Within r2SCAN, Co<sub>56</sub>P<sub>19</sub>Ge<sub>14</sub>Zr<sub>11</sub> glass (remark: a learned potential made the glass; this method failed its lab check) is found to have a phononic thermal conductivity k<sub>ph</sub> at room temperature of 0.71 W/(m K). Within HSE06, monoclinic KLiMgS<sub>2</sub> (space group C2/m) is found to have a calculated minimum direct energy gap of 4.05 eV and a calculated band gap with SOC of 4.03 eV. monoclinic Rb<sub>2</sub>U<sub>2</sub>TiSe<sub>6</sub> (space group C2/m) was studied in r²SCAN+rVV10, where its N_6d(E<sub>F</sub>) of U in states/(eV·U atom) equals 0.11, its N_5f(E<sub>F</sub>) of U in states/(eV·U atom) equals 0.65, its N_3d(E<sub>F</sub>) of Ti in states/(eV·Ti atom) equals 0.75 and its N_4p(E<sub>F</sub>) of Se in states/(eV·Se atom) equals 0.049. monoclinic C<sub>10</sub>H<sub>14</sub>CrN<sub>2</sub>NaO<sub>8</sub> (space group C2/c) was studied in r²SCAN+rVV10 shifted to the HSE06 gap, where its index of refraction along b at a wavelength of 589 nm equals 1.59, its principal refractive index at 589 nm (axis inclined 47° to c) equals 1.67 and its refractive index at 589 nm in a direction 24° from the a axis equals 1.68.